Al2 O1 P2 Rb2 (C2/m, #12) / r²SCAN / absolute value of the nuclear quadrupole coupling constant of oxygen: 2.94 MHz / max. NQR freq. (O): 0.853 MHz
TiTcGa (I4mm) / r²SCAN / absolute value of the nuclear quadrupole coupling constant of technetium: 35.1 MHz / max. NQR freq. (Tc): 5.85 MHz / EFG Vzz (Ga): -4.96 ×10²¹ V/m² / ηQ(Ga): 0.00 / absolute value of the nuclear quadrupole coupling constant of gallium: 20.5 MHz / max. NQR freq. (Ga): 10.2 MHz
Ru1 Sc1 Sn1 (Cmcm, #63) / r²SCAN / absolute value of the nuclear quadrupole coupling constant of ruthenium: 26.4 MHz / max. NQR freq. (Ru): 7.84 MHz / EFG Vzz (Sn): -7.73 ×10²¹ V/m² / ηQ(Sn): 0.32
Al4 Co1 Sc1 (Pmma, #51) / r²SCAN / absolute value of the nuclear quadrupole coupling constant of cobalt: 25.8 MHz / max. NQR freq. (Co): 5.52 MHz
KBiCuCl6 (C2) / r²SCAN+U+rVV10 / absolute value of the nuclear quadrupole coupling constant of bismuth: 168 MHz / max. NQR freq. (Bi): 27.7 MHz / EFG Vzz (Cu): -16.8 ×10²¹ V/m² / ηQ(Cu): 0.02 / absolute value of the nuclear quadrupole coupling constant of copper: 89.6 MHz / max. NQR freq. (Cu): 44.8 MHz
La1 Pt1 Sr1 (P4/mmm, #123) / r²SCAN / absolute value of the nuclear quadrupole coupling constant of lanthanum: 42.5 MHz / max. NQR freq. (La): 9.10 MHz
Ba3Ga2ZrO8 (P-3m1) / r²SCAN / absolute value of the nuclear quadrupole coupling constant of zirconium: 11.4 MHz / max. NQR freq. (Zr): 3.41 MHz
Hg1 Mg1 Th1 (P-62m, #189) / r²SCAN / absolute value of the nuclear quadrupole coupling constant of magnesium: 1.89 MHz / max. NQR freq. (Mg): 0.529 MHz
Al1 As2 K2 Rb1 (Ibam, #72) / r²SCAN+rVV10 / absolute value of the nuclear quadrupole coupling constant of potassium: 4.45 MHz / max. NQR freq. (K): 2.37 MHz / EFG Vzz (Al): 0.199 ×10²¹ V/m² / ηQ(Al): 0.52 / absolute value of the nuclear quadrupole coupling constant of aluminum: 0.707 MHz / max. NQR freq. (Al): 0.202 MHz
Hf1 Pd4 Sb4 Zr2 (I-42m, #121) / r²SCAN / absolute value of the nuclear quadrupole coupling constant of zirconium: 3.74 MHz / max. NQR freq. (Zr): 1.12 MHz
ordered Mg0.25Zn0.75Cu (P4/mmm, #123) / r²SCAN / absolute value of the nuclear quadrupole coupling constant of copper: 3.14 MHz / max. NQR freq. (Cu): 1.73 MHz
Ge2 Mg1 Tb2 (P4/mbm, #127) / r²SCAN / absolute value of the nuclear quadrupole coupling constant of germanium: 45.0 MHz / max. NQR freq. (Ge): 7.02 MHz
ScZr2Mn9 (C2) / r²SCAN / absolute value of the nuclear quadrupole coupling constant of zirconium: 15.5 MHz / max. NQR freq. (Zr): 4.19 MHz
Ca1 Pd2 Si1 (Pnma, #62) / r²SCAN / absolute value of the nuclear quadrupole coupling constant of palladium: 113 MHz / max. NQR freq. (Pd): 30.9 MHz / EFG Vzz (Si): 1.84 ×10²¹ V/m² / ηQ(Si): 0.04
Ga1 La1 Ni1 Pd1 (R3m, #160) / r²SCAN / absolute value of the nuclear quadrupole coupling constant of nickel: 15.1 MHz / max. NQR freq. (Ni): 7.55 MHz / EFG Vzz (Pd): 12.0 ×10²¹ V/m² / ηQ(Pd): 0.00 / absolute value of the nuclear quadrupole coupling constant of palladium: 191 MHz / max. NQR freq. (Pd): 57.3 MHz
MgInSn4 (C2/m) / r²SCAN / absolute value of the nuclear quadrupole coupling constant of indium: 181 MHz / max. NQR freq. (In): 29.2 MHz / EFG Vzz (Sn): -6.50 ×10²¹ V/m² / ηQ(Sn): 0.42
Sr2MgAu3Al4 (P-4m2) / r²SCAN / absolute value of the nuclear quadrupole coupling constant of magnesium: 3.59 MHz / max. NQR freq. (Mg): 1.08 MHz
Cs2 Li2 Pa1 Se4 (C2/m, #12) / r²SCAN+rVV10 / absolute value of the nuclear quadrupole coupling constant of lithium: 0.048 MHz / max. NQR freq. (Li): 0.026 MHz
ZrCoGe (P-62m) / r²SCAN / absolute value of the nuclear quadrupole coupling constant of cobalt: 15.5 MHz / max. NQR freq. (Co): 3.30 MHz
C15H15NO3S (P-1, #2) / r²SCAN+rVV10 / absolute value of the nuclear quadrupole coupling constant of sulfur: 9.78 MHz / max. NQR freq. (S): 4.95 MHz
In2 Mg1 Sr1 Zn1 (I4mm, #107) / r²SCAN / absolute value of the nuclear quadrupole coupling constant of magnesium: 5.05 MHz / max. NQR freq. (Mg): 1.52 MHz / EFG Vzz (Zn): -1.07 ×10²¹ V/m² / ηQ(Zn): 0.00 / absolute value of the nuclear quadrupole coupling constant of zinc: 3.15 MHz / max. NQR freq. (Zn): 0.944 MHz
Ba2 Ca1 Cu1 F14 Mn2 (C2/c, #15) / r²SCAN+U / absolute value of the nuclear quadrupole coupling constant of calcium: 1.87 MHz / max. NQR freq. (Ca): 0.357 MHz / EFG Vzz (Cu): -20.2 ×10²¹ V/m² / ηQ(Cu): 0.10 / absolute value of the nuclear quadrupole coupling constant of copper: 107 MHz / max. NQR freq. (Cu): 53.8 MHz
CsGd2Cu3S5 (Cmcm) / r²SCAN / absolute value of the nuclear quadrupole coupling constant of gadolinium: 103 MHz / max. NQR freq. (Gd): 58.6 MHz
C14H15NO (Pc, #7) / r²SCAN+rVV10 / absolute value of the nuclear quadrupole coupling constant of nitrogen: 3.80 MHz / max. NQR freq. (N): 3.12 MHz